Formula, Symmetry, Theory, Result
In4Se3S, "P21, No. 4", DFT-PBEsol, conventional cell volume (16 atoms) 397.0 Å³; volume per atom 24.81 Å³
HfNbCrN3, P3m1, DFT-PBE, cell volume (Z = 1) 63.64 Å³
Hf3Se2, I4/mmm, r²SCAN+rVV10, unit-cell volume (Z = 2) 211.0 Å³
Cd3Se4, C222, r²SCAN+rVV10, unit cell volume (14 atoms) 367.9 Å³
Cu4Se3S, P3m1, r²SCAN+rVV10, volume of the conventional unit cell 151.0 Å³; number of formula units Z 1
Mg3Y, "Pm-3m, No. 221", optB88-vdW, unit cell volume (Z = 1) 100.5 Å³
BaZn2Bi2, "P-3m1, No. 164", PET-OMAD-S (machine-learned potential), cell volume (Z = 1) 151.6 Å³
V4AlGa, Cmmm, PET-OMat-S (machine-learned potential), cell volume (12 atoms) 169.6 Å³
Sr2NiPt2, "Immm, No. 71", DFT-r2SCAN, unit cell volume 222.0 Å³; number of atoms in the cell 10; volume per atom 22.20 Å³
Nb5Be2Si, "I4/mcm, No. 140", DFT-r2SCAN, cell volume V (32 atoms) 482.2 Å³
C10H14O4Ni, "P-1, No. 2", rVV10, cell volume 253.4 Å³; number of atoms in the cell 29
Ti3C2H, "P-3m1, No. 164", DFT-r2SCAN, conventional cell volume (Z = 1) 60.30 Å³